tetragonal Mo8V (I4/mmm, #139), (100) facet, 9.3 Å film
functional: r2SCAN
E_vac − E_F: 3.97 eV

clathrate-II CsNa2Si17, (111) facet, top layer CsSi6, then 3 Si
functional: r2SCAN
E_vac − E_F: 3.91 eV

tetragonal ordered Hf0.2Zr0.8Zn (P4/mmm, #123), (110) facet, 9.3 Å film
functional: SOGGA
E_vac − E_F: 4.06 eV

YCoC (P42/mmc), (001) surface
functional: r2SCAN
E_vac − E_F: 1.97 eV

Heusler AlCo2Ta, (100) facet, top layer 2 Co, then TaAl
functional: r2SCAN
E_vac − E_F: 4.20 eV

tetragonal Ge2TaZr2 (P4/mbm, #127), (100) facet, 6.9 Å film
functional: r²SCAN+SOC
E_vac − E_F: 3.77 eV

Ti6GeN (R-3m), (12-32) surface
functional: r2SCAN
E_vac − E_F: 3.68 eV

orthorhombic B3NiTa3 (Cmcm, #63), (001) facet, no spin
functional: r2SCAN
E_vac − E_F: 4.40 eV